Calculated properties

| Compound | Space group | Case | Method | Surface energy γ [J/m^2] |
|---|---|---|---|---|
| LiMgAlSe3 | Cm | (112) surface | r2SCAN meta-GGA | 0.55 |